AuSn2SiAs3 (space group No. 55) by r2SCAN+rVV10 -> total magnetic moment 0.00 μB per formula unit
HgSc2HfS6 (space group No. 74) by r2SCAN -> total magnetic moment 0.00 μB per formula unit
BaSr2MnO5 (space group No. 140) by PBE+U -> total magnetic moment 0.00 μB per formula unit
MoTlF6 (space group No. 225) by r2SCAN-L (remark: another spin order may be lower) -> total magnetic moment 1.00 μB per formula unit
WS2Cl2 (space group No. 12) by r2SCAN+rVV10 -> total magnetic moment 0.00 μB per formula unit
Sc10Ge3Sb3 (space group No. 189) by r2SCAN -> total magnetic moment 0.00 μB per formula unit
indium(I) bromide (InBr) (space group No. 225) by PBE -> total magnetic moment 0.00 μB per formula unit
ScCo2Pb (space group No. 225) by r2SCAN+rVV10 (remark: another spin order may be lower) -> total magnetic moment 1.41 μB per formula unit